Computed values

When In on Cd's site in Cd5OS4 [I-4m2] (site 4e at 0 0 0.22, in the growth that favours it most) is calculated with r2SCAN with HSE06 band edges (remark: further charges may be stable), the formation energy with Fermi level at valence band top (charge +1) is -1.08 eV and the formation energy with Fermi level at valence band top (charge 0) is 0.64 eV.
When PbAuAsO4 [P2/c] is calculated with DFT (r2SCAN), the hole mass (along c) is 0.21 m_e, the hole mass (along b) is 2.7 m_e and the hole mass (normal to the bc plane) is 7.1 m_e.